First-principles data

- Rh<sub>2</sub>MoIn (P4/mmm): r2SCAN meta-GGA (remark: metallic, and in good metals electrons carry most of the heat) B/G ratio 2.06, longitudinal elastic wave velocity (v<sub>l</sub>) 5.63 km s⁻¹, shear sound velocity 3.06 km s⁻¹, Debye-averaged speed of sound 3.41 km s⁻¹, θ<sub>Debye</sub> 408 K, minimum lattice thermal conductivity κ<sub>min</sub> 1.1 W/m·K
- BaLa<sub>4</sub>In<sub>5</sub> (P4/mmm): r2SCAN meta-GGA (remark: metallic, and in good metals electrons carry most of the heat) B/G ratio 2.28, longitudinal elastic wave velocity (v<sub>l</sub>) 3.29 km s⁻¹, shear sound velocity 1.73 km s⁻¹, Debye-averaged speed of sound 1.94 km s⁻¹, θ<sub>Debye</sub> 181 K, minimum lattice thermal conductivity κ<sub>min</sub> 0.37 W/m·K
- Ca<sub>6</sub>Te<sub>5</sub> (C2/m): r2SCAN+rVV10 B/G ratio 1.52, longitudinal elastic wave velocity (v<sub>l</sub>) 4.13 km s⁻¹, shear sound velocity 2.45 km s⁻¹, Debye-averaged speed of sound 2.71 km s⁻¹, θ<sub>Debye</sub> 250 K, minimum lattice thermal conductivity κ<sub>min</sub> 0.48 W/m·K
- RbYS4 (P4/nbm): r2SCAN meta-GGA B/G ratio 1.73, longitudinal elastic wave velocity (v<sub>l</sub>) 4.83 km s⁻¹, shear sound velocity 2.76 km s⁻¹, Debye-averaged speed of sound 3.07 km s⁻¹, θ<sub>Debye</sub> 315 K, minimum lattice thermal conductivity κ<sub>min</sub> 0.68 W/m·K
- Cs2LiBiBr6 (Fm-3m): r2SCAN+rVV10 B/G ratio 1.86, longitudinal elastic wave velocity (v<sub>l</sub>) 2.82 km s⁻¹, shear sound velocity 1.58 km s⁻¹, Debye-averaged speed of sound 1.76 km s⁻¹, θ<sub>Debye</sub> 161 K, minimum lattice thermal conductivity κ<sub>min</sub> 0.32 W/m·K
- Li<sub>2</sub>Rh<sub>3</sub>B<sub>2</sub> (Pbam): r2SCAN meta-GGA (remark: metallic, and in good metals electrons carry most of the heat) B/G ratio 1.98, longitudinal elastic wave velocity (v<sub>l</sub>) 6.23 km s⁻¹, shear sound velocity 3.42 km s⁻¹, Debye-averaged speed of sound 3.81 km s⁻¹, θ<sub>Debye</sub> 511 K, minimum lattice thermal conductivity κ<sub>min</sub> 1.5 W/m·K
- Y<sub>2</sub>Ni<sub>2</sub>SiC (Immm): r2SCAN meta-GGA (remark: metallic, and in good metals electrons carry most of the heat) B/G ratio 2.56, longitudinal elastic wave velocity (v<sub>l</sub>) 5.89 km s⁻¹, shear sound velocity 2.98 km s⁻¹, Debye-averaged speed of sound 3.35 km s⁻¹, θ<sub>Debye</sub> 391 K, minimum lattice thermal conductivity κ<sub>min</sub> 1.0 W/m·K
- BaCaAs2O7 (P-1): r2SCAN meta-GGA B/G ratio 2.93, longitudinal elastic wave velocity (v<sub>l</sub>) 4.47 km s⁻¹, shear sound velocity 2.16 km s⁻¹, Debye-averaged speed of sound 2.43 km s⁻¹, θ<sub>Debye</sub> 293 K, minimum lattice thermal conductivity κ<sub>min</sub> 0.80 W/m·K
- AgIn<sub>8</sub> (I4/mmm): r2SCAN meta-GGA (remark: metallic, and in good metals electrons carry most of the heat) B/G ratio 8.00, longitudinal elastic wave velocity (v<sub>l</sub>) 2.64 km s⁻¹, shear sound velocity 0.87 km s⁻¹, Debye-averaged speed of sound 0.98 km s⁻¹, θ<sub>Debye</sub> 100 K, minimum lattice thermal conductivity κ<sub>min</sub> 0.29 W/m·K
- Ca2SnGeSe4 (P2/m): r2SCAN+rVV10 B/G ratio 1.63, longitudinal elastic wave velocity (v<sub>l</sub>) 4.62 km s⁻¹, shear sound velocity 2.69 km s⁻¹, Debye-averaged speed of sound 2.98 km s⁻¹, θ<sub>Debye</sub> 301 K, minimum lattice thermal conductivity κ<sub>min</sub> 0.64 W/m·K
- SnGeF<sub>6</sub> (C2/m): r2SCAN meta-GGA B/G ratio 2.26, longitudinal elastic wave velocity (v<sub>l</sub>) 3.06 km s⁻¹, shear sound velocity 1.61 km s⁻¹, Debye-averaged speed of sound 1.80 km s⁻¹, θ<sub>Debye</sub> 227 K, minimum lattice thermal conductivity κ<sub>min</sub> 0.63 W/m·K
- Sc2MnPtC (P4/mmm): r2SCAN meta-GGA (remark: metallic, and in good metals electrons carry most of the heat) B/G ratio 1.62, longitudinal elastic wave velocity (v<sub>l</sub>) 5.65 km s⁻¹, shear sound velocity 3.29 km s⁻¹, Debye-averaged speed of sound 3.65 km s⁻¹, θ<sub>Debye</sub> 436 K, minimum lattice thermal conductivity κ<sub>min</sub> 1.1 W/m·K
- Pd<sub>2</sub>Pt<sub>7</sub> (P-31m): r2SCAN meta-GGA (remark: metallic, and in good metals electrons carry most of the heat) B/G ratio 4.15, longitudinal elastic wave velocity (v<sub>l</sub>) 4.11 km s⁻¹, shear sound velocity 1.75 km s⁻¹, Debye-averaged speed of sound 1.98 km s⁻¹, θ<sub>Debye</sub> 238 K, minimum lattice thermal conductivity κ<sub>min</sub> 0.69 W/m·K
- TiS (Pnma): r2SCAN meta-GGA (remark: metallic, and in good metals electrons carry most of the heat) B/G ratio 1.62, longitudinal elastic wave velocity (v<sub>l</sub>) 7.41 km s⁻¹, shear sound velocity 4.31 km s⁻¹, Debye-averaged speed of sound 4.78 km s⁻¹, θ<sub>Debye</sub> 575 K, minimum lattice thermal conductivity κ<sub>min</sub> 1.5 W/m·K
- CuScS<sub>2</sub> (P3m1): r2SCAN meta-GGA B/G ratio 2.22, longitudinal elastic wave velocity (v<sub>l</sub>) 6.06 km s⁻¹, shear sound velocity 3.22 km s⁻¹, Debye-averaged speed of sound 3.60 km s⁻¹, θ<sub>Debye</sub> 408 K, minimum lattice thermal conductivity κ<sub>min</sub> 1.0 W/m·K
- Co<sub>2</sub>GeS<sub>4</sub> (Fd-3m): r2SCAN meta-GGA (remark: metallic, and in good metals electrons carry most of the heat) B/G ratio 3.37, longitudinal elastic wave velocity (v<sub>l</sub>) 5.51 km s⁻¹, shear sound velocity 2.54 km s⁻¹, Debye-averaged speed of sound 2.86 km s⁻¹, θ<sub>Debye</sub> 335 K, minimum lattice thermal conductivity κ<sub>min</sub> 0.91 W/m·K
- Ba2SrZn6 (P6/mmm): r2SCAN meta-GGA (remark: metallic, and in good metals electrons carry most of the heat) B/G ratio 2.86, longitudinal elastic wave velocity (v<sub>l</sub>) 3.11 km s⁻¹, shear sound velocity 1.52 km s⁻¹, Debye-averaged speed of sound 1.71 km s⁻¹, θ<sub>Debye</sub> 169 K, minimum lattice thermal conductivity κ<sub>min</sub> 0.38 W/m·K
- La<sub>2</sub>Ni<sub>3</sub>AuSi<sub>4</sub> (P-4m2): r2SCAN meta-GGA (remark: metallic, and in good metals electrons carry most of the heat) B/G ratio 1.88, longitudinal elastic wave velocity (v<sub>l</sub>) 5.43 km s⁻¹, shear sound velocity 3.03 km s⁻¹, Debye-averaged speed of sound 3.37 km s⁻¹, θ<sub>Debye</sub> 392 K, minimum lattice thermal conductivity κ<sub>min</sub> 0.97 W/m·K
- Sr<sub>5</sub>Sb<sub>3</sub> (P6<sub>3</sub>/mcm): r2SCAN+rVV10 (remark: metallic, and in good metals electrons carry most of the heat) B/G ratio 1.49, longitudinal elastic wave velocity (v<sub>l</sub>) 3.75 km s⁻¹, shear sound velocity 2.24 km s⁻¹, Debye-averaged speed of sound 2.47 km s⁻¹, θ<sub>Debye</sub> 223 K, minimum lattice thermal conductivity κ<sub>min</sub> 0.42 W/m·K
- Rb<sub>3</sub>Al<sub>2</sub>H<sub>9</sub> (P6<sub>3</sub>/mmc): r2SCAN meta-GGA B/G ratio 1.62, longitudinal elastic wave velocity (v<sub>l</sub>) 3.61 km s⁻¹, shear sound velocity 2.10 km s⁻¹, Debye-averaged speed of sound 2.33 km s⁻¹, θ<sub>Debye</sub> 276 K, minimum lattice thermal conductivity κ<sub>min</sub> 0.69 W/m·K
- Co<sub>4</sub>NiGa<sub>5</sub> (P4/mmm): r2SCAN meta-GGA (remark: metallic, and in good metals electrons carry most of the heat) B/G ratio 2.16, longitudinal elastic wave velocity (v<sub>l</sub>) 5.67 km s⁻¹, shear sound velocity 3.03 km s⁻¹, Debye-averaged speed of sound 3.39 km s⁻¹, θ<sub>Debye</sub> 444 K, minimum lattice thermal conductivity κ<sub>min</sub> 1.3 W/m·K
- Sr<sub>2</sub>YCu<sub>2</sub>GaO<sub>7</sub> (Ima2): r2SCAN meta-GGA B/G ratio 1.97, longitudinal elastic wave velocity (v<sub>l</sub>) 6.11 km s⁻¹, shear sound velocity 3.36 km s⁻¹, Debye-averaged speed of sound 3.75 km s⁻¹, θ<sub>Debye</sub> 475 K, minimum lattice thermal conductivity κ<sub>min</sub> 1.3 W/m·K
- CoFeY2Ge2C (Cm): r2SCAN meta-GGA (remark: metallic, and in good metals electrons carry most of the heat) B/G ratio 1.62, longitudinal elastic wave velocity (v<sub>l</sub>) 5.49 km s⁻¹, shear sound velocity 3.20 km s⁻¹, Debye-averaged speed of sound 3.55 km s⁻¹, θ<sub>Debye</sub> 417 K, minimum lattice thermal conductivity κ<sub>min</sub> 1.0 W/m·K
- ZrTiSnC (P-3m1): r2SCAN meta-GGA (remark: metallic, and in good metals electrons carry most of the heat) B/G ratio 1.52, longitudinal elastic wave velocity (v<sub>l</sub>) 6.21 km s⁻¹, shear sound velocity 3.68 km s⁻¹, Debye-averaged speed of sound 4.07 km s⁻¹, θ<sub>Debye</sub> 477 K, minimum lattice thermal conductivity κ<sub>min</sub> 1.2 W/m·K
- Y<sub>2</sub>MoCrC<sub>3</sub> (Cm): r2SCAN meta-GGA (remark: metallic, and in good metals electrons carry most of the heat) B/G ratio 2.00, longitudinal elastic wave velocity (v<sub>l</sub>) 6.46 km s⁻¹, shear sound velocity 3.54 km s⁻¹, Debye-averaged speed of sound 3.95 km s⁻¹, θ<sub>Debye</sub> 485 K, minimum lattice thermal conductivity κ<sub>min</sub> 1.3 W/m·K
- Y<sub>5</sub>Rh<sub>2</sub>Bi (I4/mcm): r2SCAN meta-GGA (remark: metallic, and in good metals electrons carry most of the heat) B/G ratio 3.29, longitudinal elastic wave velocity (v<sub>l</sub>) 3.51 km s⁻¹, shear sound velocity 1.64 km s⁻¹, Debye-averaged speed of sound 1.84 km s⁻¹, θ<sub>Debye</sub> 185 K, minimum lattice thermal conductivity κ<sub>min</sub> 0.43 W/m·K
- CaIr<sub>2</sub>ZnSi (P4/nmm): r2SCAN meta-GGA (remark: metallic, and in good metals electrons carry most of the heat) B/G ratio 2.58, longitudinal elastic wave velocity (v<sub>l</sub>) 4.77 km s⁻¹, shear sound velocity 2.41 km s⁻¹, Debye-averaged speed of sound 2.71 km s⁻¹, θ<sub>Debye</sub> 313 K, minimum lattice thermal conductivity κ<sub>min</sub> 0.81 W/m·K
- MoCoGa (I4mm): r2SCAN meta-GGA (remark: metallic, and in good metals electrons carry most of the heat) B/G ratio 1.97, longitudinal elastic wave velocity (v<sub>l</sub>) 5.81 km s⁻¹, shear sound velocity 3.20 km s⁻¹, Debye-averaged speed of sound 3.57 km s⁻¹, θ<sub>Debye</sub> 450 K, minimum lattice thermal conductivity κ<sub>min</sub> 1.2 W/m·K
- Tb<sub>5</sub>Au<sub>2</sub>Bi (I4/mcm): r2SCAN meta-GGA (remark: metallic, and in good metals electrons carry most of the heat) B/G ratio 2.57, longitudinal elastic wave velocity (v<sub>l</sub>) 3.07 km s⁻¹, shear sound velocity 1.55 km s⁻¹, Debye-averaged speed of sound 1.74 km s⁻¹, θ<sub>Debye</sub> 172 K, minimum lattice thermal conductivity κ<sub>min</sub> 0.38 W/m·K
- BaWO<sub>4</sub> (I4<sub>1</sub>/amd): r2SCAN meta-GGA B/G ratio 4.18, longitudinal elastic wave velocity (v<sub>l</sub>) 3.70 km s⁻¹, shear sound velocity 1.57 km s⁻¹, Debye-averaged speed of sound 1.78 km s⁻¹, θ<sub>Debye</sub> 198 K, minimum lattice thermal conductivity κ<sub>min</sub> 0.53 W/m·K
- K<sub>3</sub>NpO<sub>4</sub>(OH)<sub>2</sub> (Pccn): r2SCAN meta-GGA B/G ratio 1.92, longitudinal elastic wave velocity (v<sub>l</sub>) 3.80 km s⁻¹, shear sound velocity 2.11 km s⁻¹, Debye-averaged speed of sound 2.35 km s⁻¹, θ<sub>Debye</sub> 284 K, minimum lattice thermal conductivity κ<sub>min</sub> 0.73 W/m·K
- ZnRhF<sub>7</sub> (Imma): r2SCAN meta-GGA B/G ratio 1.37, longitudinal elastic wave velocity (v<sub>l</sub>) 3.26 km s⁻¹, shear sound velocity 1.98 km s⁻¹, Debye-averaged speed of sound 2.19 km s⁻¹, θ<sub>Debye</sub> 267 K, minimum lattice thermal conductivity κ<sub>min</sub> 0.67 W/m·K